Computed values

r2SCAN+rVV10 predicts that P-3m1 MgAl2C2 (0001) deposited on P3_121 tellurium (10-10) has a separation work of 0.531 J m⁻², a minimum distance across the interface d_min of 2.46 Å and an interface dipole of -0.676 eV.
r2SCAN+rVV10 predicts that Pmn2_1 Ag3PSe4 (010) deposited on P-42_1m barium tritelluride (100) has a separation work of 0.403 J m⁻², a minimum distance across the interface d_min of 2.91 Å and an interface dipole of 0.307 eV.
r2SCAN+rVV10 gives Cu3Au (111) in contact with N-ended ditantalum nitride (−12−11) (ε-Fe2N type) an ideal work of separation (W_sep) of 2.64 J m⁻², an interfacial work of adhesion (bounded above by 2γ of the metal) of 2.64 J m⁻², a contact angle of 51.4 degrees and an equilibrium interfacial distance d0 of 1.39 Å.
r2SCAN+rVV10 gives Ia-3 dysprosium oxide (110) deposited on P-3m1 praseodymium oxysulfide (0001) a separation work of 1.22 J m⁻², a minimum distance across the interface d_min of 2.16 Å and an interface dipole of -0.902 eV.
r2SCAN+rVV10 predicts that Pnma dicobalt silicide (001) deposited on Fm-3m palladium (111) has a separation work of 4.23 J m⁻², a minimum distance across the interface d_min of 2.36 Å and a Φ(Co2Si) − Φ(Pd) of -0.53 eV.
r2SCAN+rVV10 gives P4/nmm lead chlorofluoride (001) deposited on R-3m lithium cobalt oxide (10-14) a separation work of 0.46 J m⁻², a minimum distance across the interface d_min of 2.43 Å and an interface dipole of -0.01 eV.
r2SCAN+rVV10 gives I41/a CaWO4(001) on Cmce Bi2TeO6(010) a separation work of 1.21 J m⁻², a minimum distance across the interface d_min of 2.33 Å and an interface dipole of -0.663 eV.
r2SCAN+rVV10 gives P4/nmm NaMgAs (001) deposited on P2_1/m hafnium trisulfide (001) a separation work of 0.492 J m⁻², a minimum distance across the interface d_min of 2.76 Å and an interface dipole of -2.68 eV.